Computed values

r2SCAN with spin–orbit coupling gives cubic rubidium sodium chromium chloride (Rb₂NaCrCl₆) (Fm3̄m) a magnetic anisotropy constant of -0.0042 MJ/m³ and a magnetic anisotropy energy of -0.0066 meV per magnetic atom.
r2SCAN gives trigonal FrIO₆Pt (P312) a field gradient Vzz (Fr) of -42.0 ×10²¹ V/m², a field gradient's asymmetry (Fr) of 0.00, a field gradient Vzz (I) of 8.17 ×10²¹ V/m², a field gradient's asymmetry (I) of 0.00, a quadrupole coupling size (I) of 136 MHz and a highest NQR line (I) of 40.8 MHz.
r2SCAN with HSE06 band edges gives CoGa3 on SiGe(001) (remark: this method failed its lab check) an electron barrier of 0.62 eV and a hole barrier of 0.41 eV.
r2SCAN shifted to the HSE06 gap predicts that rhombohedral CdK₂O₆Te₂ (R3̄m) has an onset of direct absorption at 1 per μm of 4.82 eV, a theoretical onset above band gap of 0.00 eV, an onset of direct absorption at 10 per μm of 5.07 eV, a direct absorption at 589 nm of 0.00 per μm and an efficiency of an ideal solar cell 0.5 μm thick by direct absorption of 0.0 %.
r2SCAN with spin–orbit coupling predicts that MnRh5 (Amm2) has a magnetic anisotropy constant of 0.72 MJ/m³ and a magnetic anisotropy energy of 0.37 meV per magnetic atom.
r2SCAN gives L10 iron palladium (at 300 K) a frequency below which heat is carried (50%) of 92 cm-1 and a frequency below which heat is carried (90%) of 176 cm-1.
r2SCAN predicts that Ca2ScSbO6 (P21/c) has a highest mode slope of 5.6 cm-1/GPa, a highest mode Gruneisen parameter of 1.22, a least Gruneisen parameter of modes from 50 cm-1 of 0.7 and a bulk modulus of 163 GPa.
rev-vdW-DF2 predicts that rhombohedral BNbSe (R3̄m) (remark: doubtful: it includes the strain energy of another functional's geometry) has a formation energy of -0.83 eV/atom.
PBEsol gives rhombohedral cesium lutetium telluride (CsLuTe₂) (R3̄m) a bulk modulus of 31 GPa.
MACE-MPA-0 (machine-learned potential) gives tetragonal As₂KMg₄P (P4/mmm) a lowest optical phonon at the zone centre (negative if imaginary) of 30.43 cm⁻¹.
r2SCAN gives monoclinic Rh-Pt-Zn compound RhPt₅Zn₆ (P2/m) a reflectance (450 nm) of 51 %, a reflectance (550 nm) of 57 %, a reflectance (633 nm) of 60 % and a reflectance (650 nm) of 61 %.
WC gives a Mo atom occupying a Ta lattice site (Mo_Ta) in orthorhombic LiTaO₃ (lithium tantalate) (Cmcm) (1 in 6) a net spin moment of the cell of 1 μB and a largest spin moment on one atom of 0.772 μB.
PBEsol predicts that hexagonal iron arsenide (Fe₃As) (P6₃/mmc) has a volume of 11.4 Å³/atom.
r2SCAN+rVV10 predicts that Cr(110) on Sc2Si2O7(111) (thortveitite structure) (remark: the interface didn't stay intact) has a spacing of 1.34 Å.
LAK gives a Zr atom occupying a Mg lattice site (Zr_Mg) in antifluorite magnesium silicide (1 in 32) (remark: doubtful: it includes the strain energy of another functional's geometry) a substitution energy of 0.56 eV.
r2SCAN+rVV10 predicts that cubic sodium mercury iodide (Na₂HgI₄) (Fd3̄m) has a formation energy of -0.95 eV/atom.
HSE06 with spin–orbit coupling gives hole-type charge carriers in orthorhombic MoO₆TeZn (P2₁2₁2) a Seebeck coefficient at 900 K (doping 1e+18 per cm³) of 845 μV/K, a Seebeck coefficient at 900 K (doping 1e+19 per cm³) of 646 μV/K, a Seebeck coefficient at 900 K (doping 1e+20 per cm³) of 448 μV/K and a Seebeck coefficient at 900 K (doping 1e+21 per cm³) of 248 μV/K.
r2SCAN gives trigonal nickel gallium boride (Ni₁₀Ga₆B) (P3̄1m) a states at the Fermi level per eV per atom of its element (Ni 3d) of 0.43, a states at the Fermi level per eV per atom of its element (Ga 4s) of 0.035, a states at the Fermi level per eV per atom of its element (Ga 4p) of 0.24 and a states at the Fermi level per eV per atom of its element (B 2p) of 0.18.
r2SCAN+rVV10 gives rhombohedral Hg₅SSe₃Te (R3m) a volume of 29.4 Å³/atom.
r2SCAN predicts that trigonal vanadium iron aluminum carbide (V₃FeAl₂C₂) (P3m1) (-2% biaxial strain in the (0001) plane) has a strain normal to the (0001) plane of 1.281 %.
HSE06 with spin–orbit coupling gives n-type carriers in orthorhombic lanthanum tin oxide (La₂SnO₅) (Pnma) a highest power factor over relaxation time (300 K) of 2.8 ×10¹⁰ W/(m K² s), a highest power factor over relaxation time (600 K) of 7.3 ×10¹⁰ W/(m K² s) and a highest power factor over relaxation time (900 K) of 12 ×10¹⁰ W/(m K² s).
HSE06 predicts that a Ba atom occupying an Al site (Ba_Al) in a-Hf₁₂.₅Al₂₅O₆₂.₅ (remark: this method missed its lab check; a learned potential made the glass) has a standard deviation over sites of the vertical level above valence band (charge 0 to -1) of 0.35 eV.
r2SCAN+rVV10 predicts that a (110)-oriented surface of tetragonal magnesium mercury cadmium selenide (MgHgCd₂Se₄) (I4̄2m) (MgHgSe₂-terminated, with Cd₂Se₂ beneath, from the bulk band edges) has a surface electron affinity of 4.92 eV.
r2SCAN gives Mg2Ag7In2 (Imm2) a mean Bader charge (Mg) of 1.57 e, a mean Bader charge (Ag) of -0.46 e and a mean Bader charge (In) of 0.05 e.